Computed values

With r2SCAN+U, we obtain for CuIrF6 [No. 15] a net magnetic moment of 0.00 μB/formula unit.